ScNi$_2$(100) (Fd$\bar{3}$m)/SnO$_2$(100) (P4$_2$/mnm)
functional: r2SCAN+rVV10
remark: this method failed a lab check: work of separation
work of interfacial separation: 3.79 J/m²

Fm-3m NdSe(100) on P6422 TaSi2(0001)
functional: r2SCAN+rVV10
work of interfacial separation: 2.18 J/m²
minimum interfacial distance: 2.79 Å
work function of NdSe minus that of TaSi$_2$: -1.68 eV

Cd(0001)/CaO(110)
functional: r2SCAN+rVV10
remark: this method failed a lab check: a work of adhesion's change between two substrates
work of separation (WoS): 1.17 J/m²
adhesion work (no more than twice the surface energy of the metal): 0.92 J/m²
wetting angle: 0 deg

KLaO$_2$(0001) (R$\bar{3}$m)/Ta$_2$O$_5$(110) (C2/c)
functional: r2SCAN+rVV10
work of interfacial separation: 1.91 J/m²
minimum interfacial distance: 1.93 Å
interfacial dipole shift: -4.69 eV

Cu$_{15}$Si$_4$(110) (I$\bar{4}$3d)/Zr$_5$Ge$_3$(10$\bar{1}$0) (P6$_3$/mcm)
functional: r2SCAN+rVV10
work of interfacial separation: 3.52 J/m²
minimum interfacial distance: 2.32 Å
work function of Cu$_{15}$Si$_4$ minus that of Zr$_5$Ge$_3$: 0.913 eV

MoO$_2$(001) (P4$_2$/mnm)/FeNi$_3$(100) (Pm$\bar{3}$m)
functional: r2SCAN+rVV10
work of interfacial separation: 2.84 J/m²
minimum interfacial distance: 1.88 Å
work function of MoO$_2$ minus that of FeNi$_3$: -0.493 eV

InBi(001) (P4/nmm)/Ti$_2$AlN(0001) (P6$_3$/mmc)
functional: r2SCAN+rVV10
work of interfacial separation: 2.64 J/m²
minimum interfacial distance: 2.79 Å
work function of InBi minus that of Ti$_2$AlN: -0.45 eV

I4/mcm KN3(100) on I41/a NbO2(100)
functional: r2SCAN+rVV10
work of interfacial separation: 0.72 J/m²
minimum interfacial distance: 2.17 Å
interfacial dipole shift: -0.27 eV

HfO$_2$(100) (P4$_2$/nmc)/CdZnTe$_2$(112) (P$\bar{4}$m2) [zincblende (110)]
functional: r2SCAN+rVV10
work of interfacial separation: 0.71 J/m²
minimum interfacial distance: 2.03 Å
interfacial dipole shift: -1.83 eV

SrTiO$_3$(110) (Pm$\bar{3}$m)/Cu$_2$SnS$_3$(010) (Cc)
functional: r2SCAN+rVV10
work of interfacial separation: 1.16 J/m²
minimum interfacial distance: 2.14 Å
interfacial dipole shift: -0.82 eV

PdCoO$_2$(01$\bar{1}$2) (R$\bar{3}$m)/BAs(110) (F$\bar{4}$3m)
functional: r2SCAN+rVV10
remark: this method failed a lab check: work of separation
work of interfacial separation: 1.49 J/m²

ScAl$_3$(110) (Pm$\bar{3}$m)/HgF$_2$(110) (Fm$\bar{3}$m)
functional: r2SCAN+rVV10
remark: this method failed a lab check: work of separation
work of interfacial separation: 4.06 J/m²

Sn(100)/NbB(111)
functional: r2SCAN+rVV10
work of separation (WoS): 2.38 J/m²
adhesion work (no more than twice the surface energy of the metal): 1.19 J/m²
wetting angle: 0 deg
interfacial spacing d: 2.23 Å

Fm-3m NaF(100) on P-4m2 HgCdTe2(100) [zincblende (110)], fit 4
functional: r2SCAN+rVV10
work of interfacial separation: 0.160 J/m²
minimum interfacial distance: 2.41 Å
interfacial dipole shift: -1.29 eV

Se(10$\bar{1}$0) (P3$_1$21)/BaPdS$_2$(010) (Cmcm)
functional: r2SCAN+rVV10
work of interfacial separation: 0.43 J/m²
minimum interfacial distance: 2.95 Å
interfacial dipole shift: 1.23 eV

ZnIn$_2$Se$_4$(001) (I$\bar{4}$)/Ge(100) (Fd$\bar{3}$m), coincidence cell 3
functional: r2SCAN+rVV10
work of interfacial separation: 0.899 J/m²
minimum interfacial distance: 2.52 Å
interfacial dipole shift: -0.118 eV

BaGeF$_6$(11$\bar{2}$0) (R$\bar{3}$m)/Al$_2$O$_3$(0001) (R$\bar{3}$c)
functional: r2SCAN+rVV10
work of interfacial separation: 0.869 J/m²
minimum interfacial distance: 1.79 Å
interfacial dipole shift: 1.26 eV

Mo(110) (Im$\bar{3}$m)/CdAs$_2$(110) (I4$_1$22)
functional: r2SCAN+rVV10
remark: this method failed a lab check: work of separation
work of interfacial separation: 2.94 J/m²

I41/amd ZrSiO4(110) on R-3 ZnSnF6(11-20)
functional: r2SCAN+rVV10
work of interfacial separation: 1.05 J/m²
minimum interfacial distance: 1.94 Å
interfacial dipole shift: -1.08 eV

4H SiC(11-20) on C2/c Ta2O5(100)
functional: r2SCAN+rVV10
work of interfacial separation: 2.46 J/m²
minimum interfacial distance: 1.67 Å
interfacial dipole shift: -0.27 eV

YPO$_4$(100) (I4$_1$/amd)/CaF$_2$(111) (Fm$\bar{3}$m)
functional: r2SCAN+rVV10
work of interfacial separation: 0.82 J/m²
minimum interfacial distance: 2.19 Å
interfacial dipole shift: 0.64 eV

LaSF(001) (P4/nmm)/CaI$_2$(0001) (P$\bar{3}$m1)
functional: r2SCAN+rVV10
work of interfacial separation: 0.230 J/m²
minimum interfacial distance: 3.79 Å
interfacial dipole shift: 0.460 eV

W(110) on HfO2(001) (tetragonal zirconia structure)
functional: r2SCAN+rVV10
remark: this method failed a lab check: a work of adhesion's change between two substrates
work of separation (WoS): 2.15 J/m²
adhesion work (no more than twice the surface energy of the metal): 2.15 J/m²
wetting angle: 117 deg

YCuS$_2$(101) (Pnma)/RbO(011) (Immm)
functional: r2SCAN+rVV10
work of interfacial separation: 0.29 J/m²
minimum interfacial distance: 3.20 Å
interfacial dipole shift: 2.03 eV